Simulation summary

Formula, Symmetry, Theory, Remark, Result
Zr5LiTe10, "P-1, no. 2", r2SCAN+rVV10, -, magnetic moment 0.00 μB per formula unit
Fe23Y3Gd3, "R3m, no. 160", PBE+U, -, total spin moment 27.70 μB per formula unit
Ca6Sr3SiSb2N2, "P-3m1, no. 164", r2SCAN+rVV10, -, net magnetic moment 0.00 μB/formula unit
CrInZn2Te4, "P-3m1, no. 164", r2SCAN+rVV10, the magnetic order is undecided, net moment per formula unit 3.03 μB
SrSiB2O6, P212121, r2SCAN, -, total magnetic moment 0.00 μB/formula unit
MnSb3, "Im-3, no. 204", r2SCAN, -, magnetic moment 0.00 μB/formula unit
Li2Pd, Fm-3m, r2SCAN, -, net magnetic moment per f.u. 0.00 μ_B
Ni3Fe3P2, "C2, no. 5", r2SCAN, -, net moment per formula unit 0.00 μB